Within DFT-r2SCAN, Ca2HfSnN4 (space group No. 10) is found to have a phonon entropy at 50 K of 8.8 J/(mol K), a phonon entropy at 100 K of 37.6 J/(mol K), a phonon entropy at 200 K of 104.0 J/(mol K), a phonon entropy at 298 K of 161.6 J/(mol K), a phonon entropy at 600 K of 284.8 J/(mol K) and a phonon entropy at 1000 K of 383.2 J/(mol K). Sc2CoSn2 (space group No. 141) was studied in DFT-r2SCAN, where its hull distance equals 69 meV atom⁻¹, its crystal binding energy relative to isolated atoms equals 4.35 eV atom⁻¹, its total density of states (TDOS) at E_F equals 0.31 per eV per atom, its unenhanced Sommerfeld coefficient γ equals 3.65 mJ/(mol K²), its volumetric mass density equals 6.34 g/cm^3 and its heat of formation with spin-orbit effects included equals -0.494 eV atom⁻¹. MnN (space group P63/mmc) was studied in DFT-r2SCAN, where its hull distance equals 126 meV atom⁻¹, its crystal binding energy relative to isolated atoms equals 4.47 eV atom⁻¹, its total density of states (TDOS) at E_F equals 0.38 per eV per atom, its unenhanced Sommerfeld coefficient γ equals 1.80 mJ/(mol K²) and its volumetric mass density equals 6.20 g/cm^3. AcAuZn (space group No. 194) was studied in DFT-r2SCAN, where its hull distance equals 0.0 meV atom⁻¹, its crystal binding energy relative to isolated atoms equals 3.51 eV atom⁻¹, its total density of states (TDOS) at E_F equals 0.67 per eV per atom, its unenhanced Sommerfeld coefficient γ equals 4.74 mJ/(mol K²), its volumetric mass density equals 10.65 g/cm^3 and its heat of formation with spin-orbit effects included equals -0.734 eV atom⁻¹. Co3Se4 (space group C2/m) was studied in PBEsol+DMFT at 600 K with a fixed double counting, where its magnetic-ion contribution to the states at the poorer edge of the DMFT gap (0 if there is no gap or a wide band sets it) equals 0.00 % and its electronic heat capacity coefficient by DMFT equals 23.38 mJ/(mol K²). HfTi3 (space group Pmmn) was studied in DFT-r2SCAN, where its hull distance equals 44 meV atom⁻¹, its crystal binding energy relative to isolated atoms equals 5.07 eV atom⁻¹, its total density of states (TDOS) at E_F equals 0.84 per eV per atom, its unenhanced Sommerfeld coefficient γ equals 7.96 mJ/(mol K²), its volumetric mass density equals 7.20 g/cm^3 and its heat of formation with spin-orbit effects included equals 0.027 eV atom⁻¹. LaCuO3 (space group No. 167) (ε_biax = +1% in the (0001) plane) was studied in PBEsol+DMFT, where its γ_el equals 3.780 mJ/(mol K²). Within PET-OMAD-S (machine-learned potential), TaW2N3 (space group R32) is found to have an orientation-averaged linear thermal expansion coefficient α_L(300 K) of 6.131 ×10⁻⁶ K⁻¹, an overall Grueneisen parameter (T = 300 K) of 1.991, a heat capacity at constant pressure (300 K) of 121.20 J/(mol K) and an entropy at 298.15 K of 126.36 J/(mol K). Within DFT-r2SCAN, ZrTiInN (space group No. 164) is found to have a hull distance of 27 meV atom⁻¹, a crystal binding energy relative to isolated atoms of 5.58 eV atom⁻¹, a total density of states (TDOS) at E_F of 0.43 per eV per atom, an unenhanced Sommerfeld coefficient γ of 4.04 mJ/(mol K²) and a volumetric mass density of 6.97 g/cm^3. Within DFT-r2SCAN, Hf5VSb2 (space group No. 140) is found to have a hull distance of 0.0 meV atom⁻¹, a crystal binding energy relative to isolated atoms of 5.63 eV atom⁻¹, a total density of states (TDOS) at E_F of 0.78 per eV per atom, an unenhanced Sommerfeld coefficient γ of 14.72 mJ/(mol K²), a volumetric mass density of 11.72 g/cm^3 and a heat of formation with spin-orbit effects included of -0.433 eV atom⁻¹. ScGeSe3 (space group No. 36) was studied in r²SCAN+rVV10, where its hull distance equals 99 meV atom⁻¹, its crystal binding energy relative to isolated atoms equals 4.30 eV atom⁻¹, its total density of states (TDOS) at E_F equals 0.22 per eV per atom, its unenhanced Sommerfeld coefficient γ equals 2.65 mJ/(mol K²) and its volumetric mass density equals 4.92 g/cm^3. TiSe (space group No. 62) was studied in PBEsol+DMFT, where its γ_el equals 3.228 mJ/(mol K²). Cu7Ge (space group Fm-3m) was studied in DFT-r2SCAN, where its hull distance equals 11 meV atom⁻¹, its crystal binding energy relative to isolated atoms equals 3.88 eV atom⁻¹, its total density of states (TDOS) at E_F equals 0.23 per eV per atom, its unenhanced Sommerfeld coefficient γ equals 4.40 mJ/(mol K²) and its volumetric mass density equals 9.05 g/cm^3. Within DFT-r2SCAN, Hf2Ti2CN3 (space group No. 47) is found to have a lowest optical phonon frequency at Γ (imaginary shown as negative) of 120.4 cm^-1, an orientation-averaged linear thermal expansion coefficient α_L(300 K) of 6.125 ×10⁻⁶ K⁻¹, an overall Grueneisen parameter (T = 300 K) of 1.744, a heat capacity at constant pressure (300 K) of 154.08 J/(mol K) and an entropy at 298.15 K of 144.80 J/(mol K). MgZn2TeO6 (space group C2/c) was studied in DFT-r2SCAN, where its heat capacity C_v at 50 K equals 29 J/(mol K), its heat capacity C_v at 100 K equals 76 J/(mol K), its heat capacity C_v at 200 K equals 146 J/(mol K), its heat capacity C_v at 298 K equals 186 J/(mol K), its heat capacity C_v at 600 K equals 229 J/(mol K) and its heat capacity C_v at 1000 K equals 242 J/(mol K). Within r²SCAN+rVV10, Ta–Si–O glass (26.8 at.% Ta, 2 at.% Si and 71.1 at.% O) (remark: a learned potential made the glass) is found to have a S_vib at T = 300 K of 2.43 k_B per atom and a zero-point energy of 73.7 meV atom⁻¹. V2Fe2Co (space group No. 36) was studied in DFT-r2SCAN, where its hull distance equals 220 meV atom⁻¹, its crystal binding energy relative to isolated atoms equals 4.62 eV atom⁻¹, its total density of states (TDOS) at E_F equals 0.81 per eV per atom, its unenhanced Sommerfeld coefficient γ equals 9.50 mJ/(mol K²) and its volumetric mass density equals 7.51 g/cm^3. ordered Mg0.5Zn0.5Zr2 (space group No. 123) was studied in DFT-r2SCAN, where its hull distance equals 24 meV atom⁻¹, its crystal binding energy relative to isolated atoms equals 4.42 eV atom⁻¹, its total density of states (TDOS) at E_F equals 0.98 per eV per atom, its unenhanced Sommerfeld coefficient γ equals 6.93 mJ/(mol K²) and its volumetric mass density equals 5.76 g/cm^3. Within DFT-r2SCAN, ScPd7As2 (space group No. 139) is found to have a hull distance of 23 meV atom⁻¹, a crystal binding energy relative to isolated atoms of 4.45 eV atom⁻¹, a total density of states (TDOS) at E_F of 0.40 per eV per atom, an unenhanced Sommerfeld coefficient γ of 9.5 mJ/(mol K²) and a volumetric mass density of 9.57 g/cm^3. Within DFT-r2SCAN, Y2Pd3Ag2 (space group No. 12) is found to have a hull distance of 57 meV atom⁻¹, a crystal binding energy relative to isolated atoms of 4.38 eV atom⁻¹, a total density of states (TDOS) at E_F of 0.35 per eV per atom, an unenhanced Sommerfeld coefficient γ of 5.81 mJ/(mol K²) and a volumetric mass density of 8.92 g/cm^3. Within PBEsol+DMFT, HfSc3Co2 (space group No. 42) is found to have a γ_el of 21.312 mJ/(mol K²). Ca2MgSn5 (space group Pbam) was studied in DFT-r2SCAN, where its hull distance equals 80 meV atom⁻¹, its crystal binding energy relative to isolated atoms equals 3.15 eV atom⁻¹, its total density of states (TDOS) at E_F equals 0.42 per eV per atom, its unenhanced Sommerfeld coefficient γ equals 7.84 mJ/(mol K²), its volumetric mass density equals 5.57 g/cm^3 and its heat of formation with spin-orbit effects included equals -0.380 eV atom⁻¹. Within DFT-r2SCAN, V4Al5 (space group C2/m) is found to have a crystal binding energy relative to isolated atoms of 4.35 eV atom⁻¹, a total density of states (TDOS) at E_F of 0.38 per eV per atom, an unenhanced Sommerfeld coefficient γ of 8.01 mJ/(mol K²) and a volumetric mass density of 4.24 g/cm^3. Within PBEsol+DMFT, a ZrCoSi(010) slab (space group No. 62) (7.6 Å thick layer) is found to have a γ_el of 7.281 mJ/(mol K²). A-site-ordered perovskite PrCu3Ru4O12 was studied in DFT-r2SCAN, where its hull distance equals 11 meV atom⁻¹, its total density of states (TDOS) at E_F equals 0.37 per eV per atom, its unenhanced Sommerfeld coefficient γ equals 17.4 mJ/(mol K²), its volumetric mass density equals 7.41 g/cm^3 and its total magnetic moment μ_tot excluding 4f electrons equals 4 μB per formula unit. ordered YTe0.5S0.5 (space group No. 166) was studied in r²SCAN+rVV10, where its hull distance equals 37 meV atom⁻¹, its crystal binding energy relative to isolated atoms equals 5.51 eV atom⁻¹, its total density of states (TDOS) at E_F equals 0.27 per eV per atom, its unenhanced Sommerfeld coefficient γ equals 1.30 mJ/(mol K²), its volumetric mass density equals 5.65 g/cm^3 and its heat of formation with spin-orbit effects included equals -1.941 eV atom⁻¹. Within self-consistent phonons (a learned potential corrected by r²SCAN, on DFT's structure as the potential relaxed it when warm), ScZrAs2 (space group No. 141) (temperature: 300) is found to have a SCPH vibrational entropy S_vib at 300 K (r2SCAN-corrected potential) of 125.2 J/(mol K), a lowest temperature of dynamical stability from SCPH with an r2SCAN-corrected MLIP of 0.0 K and a degree of anharmonicity σ at 300 K from SCPH with a machine-learned potential corrected to r2SCAN, neglecting zero-point vibrations of 0.17. Within DFT-r2SCAN, Ag5As (space group No. 38) is found to have a hull distance of 86 meV atom⁻¹, a crystal binding energy relative to isolated atoms of 2.78 eV atom⁻¹, a total density of states (TDOS) at E_F of 0.26 per eV per atom, an unenhanced Sommerfeld coefficient γ of 3.72 mJ/(mol K²) and a volumetric mass density of 9.62 g/cm^3. PdAg2Zn4 (space group No. 10) was studied in DFT-r2SCAN, where its hull distance equals 99 meV atom⁻¹, its crystal binding energy relative to isolated atoms equals 2.38 eV atom⁻¹, its total density of states (TDOS) at E_F equals 0.30 per eV per atom, its unenhanced Sommerfeld coefficient γ equals 4.90 mJ/(mol K²) and its volumetric mass density equals 9.03 g/cm^3. Experiment gives Te (P3121) a linear thermal expansion coefficient of 16.8 10⁻⁶/K (A8, 313 K), a linear thermal expansion coefficient of 27.2 10⁻⁶/K (trigonal, single crystal, in the basal plane, 293 to 373 K), a Grüneisen parameter of 0.83 (trigonal, 298 K), a heat capacity of 25.6 J/(mol K) (rhombohedral, 300 K) and a standard entropy of 11.88 cal/(mol K) (hexagonal). Within DFT-r2SCAN, Te (space group No. 152) is found to have a lowest optical phonon frequency at Γ (imaginary shown as negative) of 82.11 cm^-1, an orientation-averaged linear thermal expansion coefficient α_L(300 K) of 29.06 ×10⁻⁶ K⁻¹, an α_⊥c(300 K) of 47.67 ×10⁻⁶ K⁻¹, an overall Grueneisen parameter (T = 300 K) of 0.979, a heat capacity at constant pressure (300 K) of 25.14 J/(mol K) and an entropy at 298.15 K of 50.65 J/(mol K). ScPtGaSi (space group No. 38) was studied in DFT-r2SCAN, where its hull distance equals 62 meV atom⁻¹, its crystal binding energy relative to isolated atoms equals 5.21 eV atom⁻¹, its total density of states (TDOS) at E_F equals 0.27 per eV per atom, its unenhanced Sommerfeld coefficient γ equals 2.56 mJ/(mol K²), its volumetric mass density equals 8.68 g/cm^3 and its heat of formation with spin-orbit effects included equals -0.904 eV atom⁻¹. Within DFT-r2SCAN, BaAu8Zn4 (space group No. 139) is found to have a hull distance of 57 meV atom⁻¹, a crystal binding energy relative to isolated atoms of 3.04 eV atom⁻¹, a total density of states (TDOS) at E_F of 0.28 per eV per atom, an unenhanced Sommerfeld coefficient γ of 8.6 mJ/(mol K²), a volumetric mass density of 13.83 g/cm^3 and a heat of formation with spin-orbit effects included of -0.320 eV atom⁻¹.